DFT results

When melt-quenched amorphous Zr50N35Ta10Si5 is calculated with DFT (r2SCAN) (remark: a learned potential made the glass; this method failed its lab check), the total thermal conductivity λ at T = 100 K is 1.26 W m⁻¹ K⁻¹, the total thermal conductivity λ at T = 150 K is 1.77 W m⁻¹ K⁻¹, the total thermal conductivity λ at T = 200 K is 2.25 W m⁻¹ K⁻¹, the total thermal conductivity λ at T = 250 K is 2.73 W m⁻¹ K⁻¹, the total thermal conductivity λ at T = 400 K is 4.18 W m⁻¹ K⁻¹ and the total thermal conductivity λ at T = 500 K is 5.17 W m⁻¹ K⁻¹.